{"formula": "MnSb4O12", "sg": "#1", "xc": "HSE06", "calculated band gap with spin-orbit coupling [eV]": 2.99}